wurtzite beryllium telluride, mobile electrons
functional: HSE06 with spin–orbit coupling
Seebeck coefficient at 900 K (doping 1e+18 per cm³): -742 μV/K
Seebeck coefficient at 900 K (doping 1e+19 per cm³): -544 μV/K
Seebeck coefficient at 900 K (doping 1e+20 per cm³): -348 μV/K
Seebeck coefficient at 900 K (doping 1e+21 per cm³): -167 μV/K

strontium peroxide (SrO2) in C2/c, No. 15, free holes
functional: r²SCAN with spin–orbit coupling
Seebeck coefficient at 900 K (doping 1e+18 per cm³): 903 μV/K
Seebeck coefficient at 900 K (doping 1e+19 per cm³): 705 μV/K
Seebeck coefficient at 900 K (doping 1e+20 per cm³): 506 μV/K
Seebeck coefficient at 900 K (doping 1e+21 per cm³): 308 μV/K

KSn2Cl5 in I4/mcm, No. 140, mobile electrons
functional: r²SCAN with spin–orbit coupling
Seebeck coefficient at 900 K (doping 1e+18 per cm³): -670 μV/K
Seebeck coefficient at 900 K (doping 1e+19 per cm³): -473 μV/K
Seebeck coefficient at 900 K (doping 1e+20 per cm³): -281 μV/K
Seebeck coefficient at 900 K (doping 1e+21 per cm³): -132 μV/K

Mg2OS in Pmmn, No. 59, free holes
functional: r²SCAN with spin–orbit coupling
Seebeck coefficient at 900 K (doping 1e+18 per cm³): 709 μV/K
Seebeck coefficient at 900 K (doping 1e+19 per cm³): 510 μV/K
Seebeck coefficient at 900 K (doping 1e+20 per cm³): 312 μV/K
Seebeck coefficient at 900 K (doping 1e+21 per cm³): 118 μV/K

GaSiTe3 in P-31m, No. 162, mobile electrons
functional: HSE06 with spin–orbit coupling
Seebeck coefficient at 900 K (doping 1e+18 per cm³): -120 μV/K
Seebeck coefficient at 900 K (doping 1e+19 per cm³): -271 μV/K
Seebeck coefficient at 900 K (doping 1e+20 per cm³): -232 μV/K
Seebeck coefficient at 900 K (doping 1e+21 per cm³): -80 μV/K

K2AuBi in Cmcm, No. 63, free holes
functional: r²SCAN with spin–orbit coupling
remark: The undoped crystal's own electrons and holes change the coefficient by 10 μV/K or more up to 10¹⁸ per cm³ at 900 K, and the second set's often at heavier doping and lower temperature too. Those values hang on the gap, and on giving electrons and holes the same relaxation time. r2SCAN usually makes a gap too narrow. HSE06 gives these bands a gap of 1.28 eV
Seebeck coefficient at 900 K (doping 1e+18 per cm³): 550 μV/K
Seebeck coefficient at 900 K (doping 1e+19 per cm³): 564 μV/K
Seebeck coefficient at 900 K (doping 1e+20 per cm³): 369 μV/K
Seebeck coefficient at 900 K (doping 1e+21 per cm³): 175 μV/K

SrTaSbO6 in P-31c, No. 163, free holes
functional: r²SCAN with spin–orbit coupling
remark: The holes are so heavy that they may hop rather than move in bands, which the calculation assumes
Seebeck coefficient at 900 K (doping 1e+18 per cm³): 882 μV/K
Seebeck coefficient at 900 K (doping 1e+19 per cm³): 684 μV/K
Seebeck coefficient at 900 K (doping 1e+20 per cm³): 485 μV/K
Seebeck coefficient at 900 K (doping 1e+21 per cm³): 288 μV/K

Ir6Sn5B2 in P-62m, No. 189, free holes
functional: HSE06 with spin–orbit coupling
Seebeck coefficient at 900 K (doping 1e+18 per cm³): 6 μV/K
Seebeck coefficient at 900 K (doping 1e+19 per cm³): 6 μV/K
Seebeck coefficient at 900 K (doping 1e+20 per cm³): 7 μV/K
Seebeck coefficient at 900 K (doping 1e+21 per cm³): 13 μV/K